First-principles data

With r2SCAN+rVV10, we obtain for W2MoSe2S4 in P3m1 a ΔHf of -0.84 eV/atom.
Calculations on HfGeSe in P4/nmm with PET-OMAD-S (machine-learned potential) yield a ΔHf of -1.03 eV/atom.
Calculations on YRhGa3Ge in I4mm with r²SCAN yield a ΔHf of -0.66 eV/atom.
Calculations on Y6MgCo2 in Immm with r²SCAN yield a ΔHf of -0.05 eV/atom.
With r2SCANh, we obtain for Mg2CdAs2 in Pmma a ΔHf of -0.56 eV/atom.
Calculations on AgZn2AlS4 in I-42m with r²SCAN yield a ΔHf of -0.93 eV/atom.
Calculations on Nb4CuInC2 in P-6m2 with r²SCAN yield a ΔHf of -0.40 eV/atom.
With r2SCAN+rVV10, we obtain for Rb3Tm2BiTe6 in C2/m a ΔHf of -1.32 eV/atom.
Calculations on LiTl2CdCl5 in Cmc21 with r2SCAN+rVV10 yield a ΔHf of -1.49 eV/atom.
With GGA-PBEsol, we obtain for ScPd6Sb in P4/mmm a ΔHf of -0.64 eV/atom.
Calculations on V4Mo3Mn in P4/mmm with r²SCAN yield a ΔHf of -0.10 eV/atom.
With r²SCAN, we obtain for Ag6GeSi2O9 in P2_12_12_1 a ΔHf of -1.36 eV/atom.